Simulation summary

Calculations on cubic Au(111) deposited on rhombohedral Sb2Te2Se(0001) with r2SCAN+rVV10 (remark: this method failed a lab check: work of separation) yield a work per unit area to separate the interface into two free surfaces of 0.671 J m⁻². Calculations on conduction electrons in Ca(BF4)2 (calcium tetrafluoroborate) [C2/m, No. 12] with HSE06 with spin–orbit coupling yield a maximum PF/τ at 300 K of 3.5 ×10¹⁰ W/(m K² s), a maximum PF/τ at 600 K of 9.5 ×10¹⁰ W/(m K² s) and a maximum PF/τ at 900 K of 17 ×10¹⁰ W/(m K² s). Calculations on LiFe6Ge6 [P6/mmm] with DFT (r2SCAN) yield a maximum sphere-projected spin moment of 2.41 μB and an energy difference E_non-AM − EAM between the most stable non-altermagnetic and altermagnetic orders of -74 meV per magnetic atom. Calculations on holes in Zr2BaO5 [C2/m, No. 12] with HSE06 with spin–orbit coupling yield a Seebeck coefficient at 600 K and a carrier concentration of 1e+18 cm⁻³ of 710 μV K⁻¹, a Seebeck coefficient at 600 K and a carrier concentration of 1e+19 cm⁻³ of 511 μV K⁻¹, a Seebeck coefficient at 600 K and a carrier concentration of 1e+20 cm⁻³ of 313 μV K⁻¹ and a Seebeck coefficient at 600 K and a carrier concentration of 1e+21 cm⁻³ of 118 μV K⁻¹. With r2SCAN+U, we obtain for PdNi6O8 [Fm-3m, No. 225] a dE_g/dP of -10.6 meV/GPa, a calculated derivative of the band gap with respect to ln V of 1.91 eV, a calculated logarithmic volume derivative of the minimum direct bandgap of 0.71 eV, a d ln M/d ln V of 0.12 and a bulk modulus −V(∂P/∂V) of 180 GPa. Calculations on Al2Cu2O5 [C2/m, No. 12] with DFT (r2SCAN) yield a total magnetic moment per atom of 0.00 μ_B/atom. With HSE06 with spin–orbit coupling, we obtain for the junction between Si and Si0.875Ge0.0625Sn0.0625, pseudomorphic on Si(001) a CBO (Si0.875Ge0.0625Sn0.0625 − Si) of -0.002 eV, a VBO (Si − Si0.875Ge0.0625Sn0.0625) of -0.299 eV, a calculated bandgap of Si of 1.123 eV and a calculated bandgap of Si0.875Ge0.0625Sn0.0625 of 0.822 eV. Calculations on Ga2Mn3TiC2 [P3m1, No. 156] with DFT (r2SCAN) yield a shear modulus of elasticity of 103 GPa, an E-modulus of 254 GPa, a Poisson's ratio of 0.24, a crystallographic density Dx of 6.61 g/cm3, a bulk modulus −V(∂P/∂V) of 160 GPa and a universal anisotropy index A^U of 0.02.